Within r2SCAN+D3(BJ), trigonal ordered In₀.₅Ga₀.₅Se₀.₇₅Te₀.₂₅ (space group #156) is found to have a cell volume (16 atoms) of 455.0 Å³ and a volume per atom of 28.44 Å³.

Within r2SCAN meta-GGA, hexagonal Li₆Pt₂Sn (space group #191) is found to have a cell volume (9 atoms) of 131.1 Å³ and a volume per atom of 14.57 Å³.

Within r2SCAN meta-GGA, orthorhombic NaGdSiSe₄ (space group #62) is found to have a cell volume of 779.5 Å³ and a number of atoms in the cell of 28.

Rb3Pt2O4 (space group Cmcm) was studied in r2SCAN meta-GGA, where its cell volume (36 atoms) equals 713.5 Å³.

tetragonal Sr₂NbRuO₆ (space group #124) was studied in DFT-LDA, where its cell volume equals 242.6 Å³, its number of formula units Z equals 2 and its volume per atom equals 12.13 Å³.

Within PET-OMat-S (machine-learned potential), trigonal Mg₈SeTe₇ (space group #156) is found to have a cell volume of 536.3 Å³ and a number of formula units Z of 1.

Within GGA-PBE, monoclinic Cd₂SSe (space group #12) is found to have a cell volume of 356.5 Å³, a number of formula units Z of 4 and a volume per atom of 22.28 Å³.

Mo5SiP2 (space group I4/mcm) was studied in r2SCAN meta-GGA, where its cell volume (Z = 4) equals 445.4 Å³.

Within GGA-PBE, AuScSTe (space group R3m) is found to have a cell volume (hexagonal axes, Z = 3) of 333.9 Å³.

CsScS2 (space group R-3m) was studied in GGA-PBEsol, where its cell volume (hexagonal axes, Z = 3) equals 298.3 Å³.

Within HSEsol, hexagonal NaNbSe₂ (space group #194) is found to have a cell volume of 157.3 Å³, a number of atoms in the cell of 8 and a volume per atom of 19.66 Å³.

rhombohedral Ba₁₁Te₃S₆F₄ (space group #166) was studied in r2SCAN+rVV10, where its cell volume (hexagonal axes, Z = 3) equals 2286 Å³.

Within r2SCAN meta-GGA, orthorhombic ordered In₀.₇₅Al₀.₂₅P₀.₇₅Sb₀.₂₅ (space group #25) is found to have a cell volume (8 atoms) of 211.9 Å³ and a volume per atom of 26.49 Å³.

trigonal Mg₂ZnPb₃Se₃Te₃ (space group #157) was studied in r2SCAN meta-GGA, where its cell volume (12 atoms) equals 373.0 Å³.

Within GGA-PBE, ScAg2 (space group I4/mmm) is found to have a cell volume (6 atoms) of 114.2 Å³ and a volume per atom of 19.03 Å³.

Within optB88-vdW, tetragonal ScTi₂Si₂ (space group #127) is found to have a cell volume (10 atoms) of 164.1 Å³ and a volume per atom of 16.41 Å³.